rhombohedral indium monosulfide (R-3m, #166) by r2SCAN -> energy above hull (E_hull) 107 meV per atom, cohesive energy per atom 3.28 eV/atom, ρ 5.13 g/cm^3 [lab value: InS (orthorhombic, Pnnm): density = 5.2 g/cm³ (298 K)]
orthorhombic Ni2FeS4 (Imma, #74) by r2SCAN -> average Bader volume of Ni 10.8 Å^3, average Bader volume of Fe 8.9 Å^3, average Bader volume of S 18.2 Å^3
SrAg2S2 (P-3m1) by LDA -> average volume per atom 20.6 Å³ per atom
KCeAgSe3 (P21/m) by HSE06 -> calculated minimum direct band gap 1.15 eV, calculated band gap including spin-orbit coupling 0.97 eV, calculated minimum vertical band gap in the presence of SOC 1.02 eV
tetragonal NaSr2SbO (P4/mmm, #123) by vdW-DF-C09 -> lowest Γ-point phonon frequency excluding acoustic modes (imaginary reported as negative) 82.68 cm⁻¹
tetragonal YMgSn2 (I-42m, #121) by r2SCAN -> average volume per atom 25.0 Å³ per atom
tetragonal Ni3Cu5 (P4mm, #99), +1% uniaxial strain along [110] by r2SCAN -> average lateral strain -0.331 %
cubic TiVMoPt (F-43m, #216) by optB88-vdW -> average volume per atom 14.9 Å³ per atom
glassy Fe56Nb16Ta12Si16 (at.%) by r2SCAN (remark: a learned potential made the glass) -> mass density 8.84 g/cm^3
stibnite antimony sulfide, (201) facet, outermost layer S, subsurface 2 Sb, from the bulk band edges by r²SCAN+rVV10 -> surface ionization energy 5.58 eV
TlHgGaF6 (P312), F vacancy, in the growth that favours it most by r²SCAN with HSE06 band edges (remark: further charges may be stable) -> ΔEf(q = +1) with the Fermi energy at the VBM -0.72 eV
monoclinic C8H5F3OS (P21/c, #14) by r²SCAN+rVV10 -> average Bader volume of C 9.7 Å^3, average Bader volume of H 6.2 Å^3, average Bader volume of O 18.6 Å^3, average Bader volume of S 25.5 Å^3, average Bader volume of F 15.0 Å^3